Crystal, Symmetry, Theory, Result
Co₄Ti₄Ge₇, I4/mmm, r2SCAN, cell volume 823.8 Å³; number of atoms in the cell 60
ZnHgMgS₃, P3m1, PBEsol, unit cell volume (Z = 1) 134.0 Å³
BaHCl, P4/nmm, PBE, cell volume V 141.8 Å³; number of atoms in the cell 6
Ga2SiTe, I-42d, HSE06+D3, volume of the unit cell (16 atoms) 398.4 Å³
Cd6Se3TeS2, P31m, r2SCAN, unit cell volume (12 atoms) 343.1 Å³; volume per atom 28.59 Å³
PdPtGe₂, P2₁/m, PET-OMat-S (machine-learned potential), cell volume V 134.1 Å³; number of formula units Z 2; volume per atom 16.76 Å³
Pd₂MgBa, R3̄m, r2SCAN, conventional cell volume (hexagonal axes) 301.9 Å³; number of atoms in the cell 12
Ni₃PdGeSi, P3m1, PBEsol, unit cell volume (6 atoms) 71.03 Å³
Al₄Au₄Y₃, Immm, r2SCAN, conventional cell volume (Z = 2) 440.4 Å³
K2NiF4-type ZrBa₂S₄, -, PBE, unit cell volume (Z = 2) 394.1 Å³; volume per atom 28.15 Å³
SiTe, R3m, rev-vdW-DF2, "cell volume (hexagonal axes, 6 atoms) 151.0 Å³; volume per atom 25.16 Å³"
B₄P₂AsSb, P3m1, mBEEF, conventional cell volume (Z = 1) 108.7 Å³; volume per atom 13.59 Å³